DFT results

CoLaB₅O₁₀ [#14] / r2SCAN+U / volume of the unit cell (Z = 4): 637.8 Å³
InAl₅N₆ [#157] / PBEsol+D3(BJ) / volume of the unit cell: 131.8 Å³ / number of formula units Z: 1
MoAs [P-6m2] / DFT (PBEsol) / volume of the unit cell: 31.60 Å³ / number of formula units Z: 1 / volume per atom: 15.80 Å³
Zn₄GeSiO₈ [#82] / rigid-ion Morse (force field) / volume of the unit cell (28 atoms): 327.7 Å³
W₃Ti [#10] / optB88-vdW / volume of the unit cell: 64.04 Å³ / number of formula units Z: 1 / volume per atom: 16.01 Å³
KCrCl3 [Cc] / r2SCAN+U / volume of the unit cell (40 atoms): 1019 Å³
CsAtBr₄ [#15] / r2SCAN+rVV10 / volume of the unit cell (Z = 4): 917.3 Å³
SnHfS₄ [#7] / DFT (PBEsol) / volume of the unit cell (12 atoms): 243.3 Å³
SnOsNbLi [#216] / DFT (PBEsol) / volume of the unit cell: 249.2 Å³ / number of atoms in the cell: 16
VTiZrSi₃ [#38] / DFT (PBE) / volume of the unit cell: 187.5 Å³ / number of atoms in the cell: 12
In₃AuSc₄ [#123] / DFT (r2SCAN) / volume of the unit cell (8 atoms): 171.5 Å³
AuSb₂ [#205] / DFT (r2SCAN) / volume of the unit cell (Z = 4): 305.1 Å³